When KBi₅V₄O₁₈ [Cm] is calculated with PBE+U, the net moment per formula unit is 0.00 μB.
We ran DFT (r2SCAN) on Rb2AgSb [Cmcm] and found that its total spin moment per formula unit is 0.00 μB.
When Eu₂TeBr₂ [P-3m1] is calculated with r²SCAN+rVV10, the magnetic moment is 14.0 μB/formula unit.
We ran DFT (r2SCAN) on Fe₃Co₈Ni₁₂B₆ [Fm-3m] and found that its net moment per formula unit is 23.07 μB.
When Co₅Ni₂Ge₄ [P3m1] is calculated with DFT (PBEsol) (remark: another spin order may be lower), the magnetic moment per formula unit is 2.39 μB.
We ran DFT (PBE) on MnCoNi₆ [C2/m] (remark: another spin order may be lower) and found that its total magnetic moment is 8.70 μB/formula unit.
When Ba₃NiON₂ [P4/mmm] is calculated with DFT (r2SCAN), the magnetic moment per formula unit is 0.00 μB.
We ran DFT (r2SCAN) on Bi2CoFeO6 [P4mm] and found that its magnetic moment per formula unit is 1.0 μB.
When MnPd₂H [I-4m2] is calculated with DFT (r2SCAN), the magnetic moment is 0.00 μB/formula unit.
When Mn₃Cl₇F [Cm] is calculated with r²SCAN+U+rVV10, the total magnetic moment per formula unit is 13.00 μB.
When MgAg₂Mn₂O₆ [R-3] is calculated with MVS, the total magnetic moment per formula unit is 6.00 μB.
When Sr(H₂PO₄)₂·H₂O [P-1] is calculated with r²SCAN+rVV10, the total magnetic moment per formula unit is 0.00 μB.
We ran r²SCAN+rVV10 on Fe3Co2 [I4/mmm] and found that its total spin moment per formula unit is 11.75 μB.
We ran DFT (r2SCAN) on Sr₂AgBi [Fm-3m] and found that its total spin moment per formula unit is 0.00 μB.
When Na₃AmV₂O₈ [P2₁/c] is calculated with DFT (r2SCAN), the total magnetic moment is 0.00 μB/formula unit.
When SiS₄ [I-42d] is calculated with DFT (r2SCAN), the net moment is 0.00 μB/formula unit.
When TlCa₂SbTe₄ [C2/c] is calculated with r²SCAN+rVV10, the total magnetic moment is 0.00 μB per formula unit.
When SrAm2(PO4)2 [R-3m] is calculated with DFT (r2SCAN), the magnetic moment is 14.00 μB per formula unit.
When inverse Heusler Mn₂CoAl is calculated with MVS, the magnetic moment is 8.00 μB/formula unit.
When Ca₄PbTe₅ [I4/m] is calculated with r²SCAN+rVV10, the magnetic moment per formula unit is 0.00 μB.
When Pb₂YSbO₆ [C2] is calculated with DFT (r2SCAN), the M_tot per f.u. is 0.00 μB.
When Ba₄Cu₃MoO₁₂ [C2/m] is calculated with DFT (r2SCAN), the total magnetic moment is 0.00 μB per formula unit.
We ran DFT (r2SCAN) on HfTiOs₂ [Fm-3m] and found that its net moment is 0.00 μB/formula unit.
When Rb₃Na₂UF₉ [P-3m1] is calculated with r²SCAN+U, the total spin moment per formula unit is 2.00 μB.
When Mg2TiIr5B2 [P4/mbm] is calculated with DFT (r2SCAN), the magnetic moment is 0.00 μB per formula unit.
When Ag₂CoSnS₄ [I-42m] is calculated with DFT-LDA (remark: not the ground state), the net moment per formula unit is 2.97 μB.
When Ce3Al [P63/mmc] is calculated with revPBE, the total magnetic moment is 1.98 μB per formula unit.
We ran r²SCAN+rVV10 on NaSrDyWO₆ [F-43m] (remark: 4f moments left out) and found that its total magnetic moment is 0.00 μB per formula unit.
When C₁₁H₁₀BN₂F₃ [P1] is calculated with r²SCAN+rVV10, the M_tot per f.u. is 0.00 μB.
We ran r²SCAN+U on tungsten dioxide [C2/c] and found that its M_tot per f.u. is 2.00 μB.
When Rh8CdZn7Sb8 [R-3m] is calculated with r²SCAN+rVV10, the net magnetic moment is 0.00 μB/formula unit.
We ran r²SCAN+U on potassium manganate(VI) [Pnma] (remark: the magnetic order is undecided) and found that its total spin moment per formula unit is 1.00 μB.